{"compound": "1L-GeI2/1L-PbFI", "method": "r2SCAN+rVV10 with HSE06 band edges", "conduction band discontinuity ΔE_c (positive if higher in GeI2) [eV]": 0.564}
{"compound": "1L-GeS/1L-HfS2", "method": "r2SCAN+rVV10 with HSE06 band edges", "conduction band discontinuity ΔE_c (positive if higher in GeS) [eV]": 1.60}